First-principles data

ordered BiSbSe0.5Te2.5 [Cm] by DFT-PBEsol => cell volume V 637.4 Å³, number of atoms in the cell 20
MgCaCl2Br2 [Cm] by PBE+D3(BJ) => cell volume V (12 atoms) 324.1 Å³
gamma-copper(I) iodide by HSE06+D3 => cell volume V (Z = 4) 212.1 Å³, volume per atom 26.51 Å³
AgScSe2 [P-3m1] by r²SCAN+rVV10 => cell volume V (Z = 1) 86.00 Å³
WMo [Cmme] by CHGNet 0.3.0 (machine-learned potential) => cell volume V 128.8 Å³, number of formula units Z 4
NbIrAl2 [I-4m2] by DFT-PBEsol => cell volume V (Z = 2) 120.9 Å³
PtGeTe [P213] by DFT-r2SCAN => cell volume V 249.6 Å³, number of formula units Z 4, volume per atom 20.80 Å³
BaAu4In2 [I4/mmm] by DFT-r2SCAN => cell volume V (14 atoms) 315.0 Å³
Ti3Ir2CoAl3 [P-62m] by r²SCAN+rVV10 => cell volume V 130.8 Å³, number of formula units Z 1, volume per atom 14.54 Å³
LuRh2Sb [Fm-3m] by DFT-r2SCAN => cell volume V (16 atoms) 279.5 Å³
SrInAlO4 [Pnma] by r²SCAN+rVV10 => cell volume V (28 atoms) 403.8 Å³
Li7Si2 [Fm-3m] by DFT-r2SCAN => cell volume V 555.5 Å³, number of atoms in the cell 36
KLiPbF4 [P21/m] by DFT-r2SCAN => cell volume V (Z = 2) 225.7 Å³
Na4UO5 [I4/m] by DFT-HSE06 => cell volume V 264.5 Å³, number of formula units Z 2
Y5SiS4 [I4/m] by PET-OMAD-S (machine-learned potential) => cell volume V (20 atoms) 422.8 Å³
PtCo2Si6 [Immm] by DFT-PBE => cell volume V (18 atoms) 250.8 Å³